Simulation summary

1. YInSn (space group P3m1): r2SCAN imaginary part of the interband dielectric function at 0.5 eV 75, imaginary part of the interband dielectric function at 0.75 eV 48, imaginary part of the interband dielectric function at 1 eV 29, imaginary part of the interband dielectric function at 1.25 eV 24, imaginary part of the interband dielectric function at 1.5 eV 22, imaginary part of the interband dielectric function at 2 eV 19
2. Sr3Ag3Ga8 (space group Immm): r2SCAN imaginary part of the interband dielectric function at 3 eV 17, imaginary part of the interband dielectric function at 5 eV 4.4
3. Y4Se7 (space group P-42m): r2SCAN imaginary part of the interband dielectric function at 3 eV 2.2, imaginary part of the interband dielectric function at 5 eV 11
4. SrAgAs (space group I4_1md): r2SCAN+rVV10 imaginary part of the interband dielectric function at 3 eV 9.6, imaginary part of the interband dielectric function at 5 eV 7.0
5. LiMg2Pt5 (space group I4/mmm): r2SCAN imaginary part of the interband dielectric function at 0.5 eV 60, imaginary part of the interband dielectric function at 0.75 eV 33, imaginary part of the interband dielectric function at 1 eV 29, imaginary part of the interband dielectric function at 1.25 eV 27, imaginary part of the interband dielectric function at 1.5 eV 21, imaginary part of the interband dielectric function at 2 eV 17
6. As4Te3 (space group R-3m): r2SCAN+rVV10 imaginary part of the interband dielectric function at 0.5 eV 36, imaginary part of the interband dielectric function at 0.75 eV 50, imaginary part of the interband dielectric function at 1 eV 61, imaginary part of the interband dielectric function at 1.25 eV 64, imaginary part of the interband dielectric function at 1.5 eV 76, imaginary part of the interband dielectric function at 2 eV 56
7. Sc6Sb2P (space group P-62m): r2SCAN imaginary part of the interband dielectric function at 0.5 eV 44, imaginary part of the interband dielectric function at 0.75 eV 28, imaginary part of the interband dielectric function at 1 eV 18, imaginary part of the interband dielectric function at 1.25 eV 19, imaginary part of the interband dielectric function at 1.5 eV 22, imaginary part of the interband dielectric function at 2 eV 14
8. MgRh5Ga4 (space group P4/mmm): r2SCAN imaginary part of the interband dielectric function at 3 eV 13, imaginary part of the interband dielectric function at 5 eV 4.9
9. Au4Sn2BiSb (space group I4/mmm): r2SCAN imaginary part of the interband dielectric function at 3 eV 5.5, imaginary part of the interband dielectric function at 5 eV 3.0
10. HfCu2Zn3 (space group P63/mmc): r2SCAN imaginary part of the interband dielectric function at 0.5 eV 33, imaginary part of the interband dielectric function at 0.75 eV 47, imaginary part of the interband dielectric function at 1 eV 41, imaginary part of the interband dielectric function at 1.25 eV 42, imaginary part of the interband dielectric function at 1.5 eV 38, imaginary part of the interband dielectric function at 2 eV 20
11. La8RuSn2 (space group C2/m): r2SCAN imaginary part of the interband dielectric function at 0.5 eV 76, imaginary part of the interband dielectric function at 0.75 eV 50, imaginary part of the interband dielectric function at 1 eV 38, imaginary part of the interband dielectric function at 1.25 eV 32, imaginary part of the interband dielectric function at 1.5 eV 25, imaginary part of the interband dielectric function at 2 eV 22
12. CeNi2Ge2 (space group I4/mmm): r2SCAN imaginary part of the interband dielectric function at 3 eV 11, imaginary part of the interband dielectric function at 5 eV 11
13. YNi4Ag (space group F-43m): r2SCAN imaginary part of the interband dielectric function at 3 eV 9.2, imaginary part of the interband dielectric function at 5 eV 6.5
14. ZrNi5 (space group P6/mmm): r2SCAN imaginary part of the interband dielectric function at 0.5 eV 98, imaginary part of the interband dielectric function at 0.75 eV 76, imaginary part of the interband dielectric function at 1 eV 49, imaginary part of the interband dielectric function at 1.25 eV 48, imaginary part of the interband dielectric function at 1.5 eV 35, imaginary part of the interband dielectric function at 2 eV 23
15. Nb2Cu (space group P4/nmm): r2SCAN imaginary part of the interband dielectric function at 0.5 eV 52, imaginary part of the interband dielectric function at 0.75 eV 45, imaginary part of the interband dielectric function at 1 eV 45, imaginary part of the interband dielectric function at 1.25 eV 32, imaginary part of the interband dielectric function at 1.5 eV 39, imaginary part of the interband dielectric function at 2 eV 28
16. Sr2Pt3InSi4 (space group P-4m2): r2SCAN imaginary part of the interband dielectric function at 3 eV 11, imaginary part of the interband dielectric function at 5 eV 7.8
17. Sc2RuRh (space group Fm-3m): r2SCAN imaginary part of the interband dielectric function at 3 eV 9.6, imaginary part of the interband dielectric function at 5 eV 14
18. BaSrAgGe3 (space group Fmmm): r2SCAN imaginary part of the interband dielectric function at 3 eV 12, imaginary part of the interband dielectric function at 5 eV 6.4
19. SmRuSi (space group P4/nmm): r2SCAN imaginary part of the interband dielectric function at 0.5 eV 56, imaginary part of the interband dielectric function at 0.75 eV 25, imaginary part of the interband dielectric function at 1 eV 17, imaginary part of the interband dielectric function at 1.25 eV 19, imaginary part of the interband dielectric function at 1.5 eV 14, imaginary part of the interband dielectric function at 2 eV 13
20. La6MgTe8 (space group Fm-3m): r2SCAN+rVV10 imaginary part of the interband dielectric function at 0.5 eV 1.3, imaginary part of the interband dielectric function at 0.75 eV 1.0, imaginary part of the interband dielectric function at 1 eV 1.8, imaginary part of the interband dielectric function at 1.25 eV 3.4, imaginary part of the interband dielectric function at 1.5 eV 2.5, imaginary part of the interband dielectric function at 2 eV 2.4
21. Ni12AlSb3 (space group P4/mmm): r2SCAN imaginary part of the interband dielectric function at 3 eV 9.1, imaginary part of the interband dielectric function at 5 eV 8.3
22. Sr2Rh (space group Pnma): r2SCAN imaginary part of the interband dielectric function at 0.5 eV 18, imaginary part of the interband dielectric function at 0.75 eV 9.2, imaginary part of the interband dielectric function at 1 eV 14, imaginary part of the interband dielectric function at 1.25 eV 27, imaginary part of the interband dielectric function at 1.5 eV 22, imaginary part of the interband dielectric function at 2 eV 13
23. LaNbRu (space group P4/nmm): r2SCAN imaginary part of the interband dielectric function at 0.5 eV 38, imaginary part of the interband dielectric function at 0.75 eV 29, imaginary part of the interband dielectric function at 1 eV 23, imaginary part of the interband dielectric function at 1.25 eV 25, imaginary part of the interband dielectric function at 1.5 eV 27, imaginary part of the interband dielectric function at 2 eV 23
24. Cu8AuSe6 (space group R-3): r2SCAN imaginary part of the interband dielectric function at 3 eV 9.9, imaginary part of the interband dielectric function at 5 eV 7.4
25. CrRu2Ir (space group P4/mmm): r2SCAN imaginary part of the interband dielectric function at 0.5 eV 62, imaginary part of the interband dielectric function at 0.75 eV 49, imaginary part of the interband dielectric function at 1 eV 65, imaginary part of the interband dielectric function at 1.25 eV 59, imaginary part of the interband dielectric function at 1.5 eV 39, imaginary part of the interband dielectric function at 2 eV 39
26. Ta2NiSe6 (space group C2/m): r2SCAN+rVV10 imaginary part of the interband dielectric function at 3 eV 8.0, imaginary part of the interband dielectric function at 5 eV 11
27. Zr2Cu2Ag (space group P4/mbm): r2SCAN imaginary part of the interband dielectric function at 0.5 eV 69, imaginary part of the interband dielectric function at 0.75 eV 29, imaginary part of the interband dielectric function at 1 eV 24, imaginary part of the interband dielectric function at 1.25 eV 19, imaginary part of the interband dielectric function at 1.5 eV 20, imaginary part of the interband dielectric function at 2 eV 16
28. YAg5Al2 (space group Immm): r2SCAN imaginary part of the interband dielectric function at 3 eV 8.5, imaginary part of the interband dielectric function at 5 eV 5.3
29. PdZnIn (space group I4/mmm): r2SCAN imaginary part of the interband dielectric function at 3 eV 11, imaginary part of the interband dielectric function at 5 eV 5.7
30. BaLaNi2P2 (space group P-3m1): r2SCAN imaginary part of the interband dielectric function at 0.5 eV 30, imaginary part of the interband dielectric function at 0.75 eV 24, imaginary part of the interband dielectric function at 1 eV 13, imaginary part of the interband dielectric function at 1.25 eV 15, imaginary part of the interband dielectric function at 1.5 eV 14, imaginary part of the interband dielectric function at 2 eV 8.7
31. YRhPd2Ga4 (space group R-3m): r2SCAN imaginary part of the interband dielectric function at 3 eV 12, imaginary part of the interband dielectric function at 5 eV 7.5
32. La4Zn (space group I4/mmm): r2SCAN imaginary part of the interband dielectric function at 3 eV 8.9, imaginary part of the interband dielectric function at 5 eV 3.6